Crystal & Symmetry & Method & Birefringence & Refractive index \\
\hline
HgSi2O5 & P21/c & r2SCAN0, of the electrons alone, at long wavelengths & 0.075 & 1.559 \\